## LiV2I6 [C2]
r2SCAN+U+rVV10 results
unit-cell volume: 584.8 Å³
number of formula units Z: 2
volume per atom: 32.49 Å³

## InAlN₂ [P3m1, no. 156]
SevenNet-l3i5+D3(BJ) (machine-learned potential) results
cell volume V: 52.04 Å³
number of formula units Z: 1

## La₂TiGaO₆ [P4/mmm, no. 123]
PET-OMat-S (machine-learned potential) results
volume of the unit cell (10 atoms): 122.3 Å³

## IrPt₃ [Pm-3m, no. 221]
DFT (r2SCAN) results
unit-cell volume (4 atoms): 60.02 Å³

## TbAgS₂ [P-42₁m, no. 113]
DFT (r2SCAN) results
volume of the unit cell (8 atoms): 176.1 Å³

## Pb₄SeTe₃ [R-3m, no. 166]
DFT (PBEsol) results
unit-cell volume (hexagonal axes): 770.1 Å³
number of formula units Z: 3
volume per atom: 32.09 Å³

## Ti3VO8 [C222]
DFT (r2SCAN) results
volume of the unit cell (Z = 2): 269.8 Å³
volume per atom: 11.24 Å³

## Li₃AlCl₆ [R3, no. 146]
r2SCAN+rVV10 results
cell volume V (hexagonal axes, Z = 3): 558.6 Å³

## Hf₂TeSeH₂I₂ [Pm, no. 6]
MACE-MPA-0+D3(BJ) (machine-learned potential) results
unit cell volume: 172.2 Å³
number of atoms in the cell: 8
volume per atom: 21.52 Å³

## hcp Hf [P6₃/mmc, no. 194]
LAK results
unit cell volume (2 atoms): 46.69 Å³
volume per atom: 23.35 Å³

## HfSSe [P3m1, no. 156]
DFT-LDA results
unit cell volume (3 atoms): 65.93 Å³

## CsLiS [P6₃/mmc, no. 194]
DFT (PBE) results
unit cell volume: 169.5 Å³
number of atoms in the cell: 6

## Ga₃AlO₆ [R3, no. 146]
MACE-MPA-0 (machine-learned potential) results
unit cell volume (hexagonal axes): 289.0 Å³
number of formula units Z: 3
volume per atom: 9.634 Å³

## Al3P2As [P3m1]
DFT (r2SCAN) results
volume of the unit cell (Z = 1): 127.5 Å³

## orthorhombic SmCrO₃
r2SCAN+U results
volume of the unit cell (20 atoms): 226.4 Å³

## Au3TaSe2S2 [Cmm2]
DFT (PBEsol) results
unit-cell volume (16 atoms): 416.9 Å³
volume per atom: 26.05 Å³

## CuSi [Immm]
DFT (PBEsol) results
conventional cell volume (8 atoms): 109.5 Å³

## FeMn₃Si₄ [R3, no. 146]
SevenNet-l3i5 (machine-learned potential) results
unit cell volume (hexagonal axes): 274.2 Å³
number of atoms in the cell: 24
volume per atom: 11.42 Å³

## Ni2CuIn [P4/mmm]
hybrid DFT (HSE06) results
cell volume V (Z = 1): 52.28 Å³

## La₂GaSi₃ [C2, no. 5]
SevenNet-0 (machine-learned potential) results
unit cell volume (12 atoms): 265.2 Å³

## Ti₃PtSi₄ [Pm, no. 6]
DFT (PBEsol) results
cell volume V: 115.8 Å³
number of formula units Z: 1

## TaWN₂ [Imm2, no. 44]
DFT (PBE) results
volume of the unit cell: 169.8 Å³
number of formula units Z: 4

## Sr₂Y₅As₅ [I4/mmm, no. 139]
DFT (r2SCAN) results
unit cell volume: 713.3 Å³
number of formula units Z: 2

## AgAl₂AsTe₂ [I-4m2, no. 119]
r2SCAN+rVV10 results
volume of the unit cell (Z = 2): 330.6 Å³

## Cd₂Zn₈Se₃STe₆ [Pm, no. 6]
DFT (PBEsol) results
cell volume: 529.4 Å³
number of formula units Z: 1

## SrCaCd₂ [Amm2, no. 38]
DFT-LDA results
remark: doubtful: it relaxed to a cell whose proportions differ from the given one's by over 8%
unit-cell volume: 227.4 Å³
number of atoms in the cell: 8
volume per atom: 28.43 Å³

## Mo₂Rh [I4/mmm, no. 139]
DFT (r2SCAN) results
unit cell volume (6 atoms): 89.77 Å³
volume per atom: 14.96 Å³

## Ba₂SiO₃S [Cmc2₁, no. 36]
DFT (PBE) results
unit-cell volume: 601.4 Å³
number of formula units Z: 4

## EuGaAl₃ [I-4m2, no. 119]
SevenNet-l3i5 (machine-learned potential) results
cell volume: 214.6 Å³
number of formula units Z: 2
volume per atom: 21.46 Å³

## BeZn2S2Se [P3m1]
PET-MAD-S 1.6 (machine-learned potential) results
cell volume V: 113.1 Å³
number of atoms in the cell: 6
volume per atom: 18.85 Å³

## Ag₂Tl [Cm, no. 8]
r2SCAN+D4 results
unit cell volume (12 atoms): 249.5 Å³

## MgY₂Se₄ [Aem2, no. 39]
DFT (PBEsol) results
unit-cell volume (Z = 4): 883.0 Å³
volume per atom: 31.53 Å³